formula; case; functional; in-plane ρλ product [10⁻¹⁶ Ω m²]; out-of-plane (c-axis) ρλ product [10⁻¹⁶ Ω m²]; energy difference ΔE with respect to the unstrained lattice [meV atom⁻¹]; average in-plane stress (tensile positive) [GPa]
rock-salt zirconium mononitride; -3% equibiaxial strain in (111); DFT-LDA; 6.795; 6.815; 30.84; -15.11